First-principles data

Crystal	Symmetry	Functional	Remark	Net magnetic moment [μB/formula unit]
MgAu2Ga intermetallic	No. 225	r2SCAN	-	0.00
BaZnSbH	P3m1	r2SCAN	-	0.00
Ba2CuO2Cl	No. 166	PBE	-	0.00
InGaAl2Sb4	R3m	r2SCAN+rVV10	-	0.00
VInPF6	P3	LDA	another spin order may be lower	3.00
MnFePd3Ni3	Pmm2	revPBE	another spin order may be lower	9.66
LaCuSiTe4	No. 9	r2SCAN+rVV10	-	0.00
Ca3Rh2O6 (calcium rhodium oxide)	No. 12	r2SCAN	-	0.00
Cu2AlBiO6 (copper aluminum bismuth oxide)	No. 146	OFR2	another spin order may be lower	2.02
YCo2Au2As2 (yttrium cobalt gold arsenide)	No. 6	AM05	-	0.03
Cs2Cd3ZnF12 (cesium cadmium zinc fluoride)	No. 166	r2SCAN	-	2.00
LiAu2I3	Fmmm	r2SCAN+rVV10	-	0.00
TiVNiZn intermetallic	No. 216	r2SCAN	-	3.0
WNi3	C2/m	r2SCAN	-	0.00
ZnCoSe2 (zinc cobalt selenide)	No. 115	r2SCAN	-	0.00
Cs3CeF6 (cesium cerium fluoride)	No. 225	r2SCAN+U	-	1.0